Task: estimate the a device simulation on DFT inputs result for LaGa3O6 [C2/c] (wavelength: 213, thickness: 1200, diameter: 40, bias: 3, gap: HSE06, bands: semilocal, electron mobility: 122) (remark: with an input set by hand).
Answer: μn (photodiode) 122.0 cm²/Vs

Task: estimate the AMSET (on r²SCAN's bands) result for Al1 Cu1 Mg2 Te4 [I-42m, tetragonal] (wavelength: 355, thickness: 2000, diameter: 80, bias: 5, gap: HSE06, bands: semilocal).
Answer: μn (photodiode) 410.2 cm²/Vs and μh (photodiode) 43.5 cm²/Vs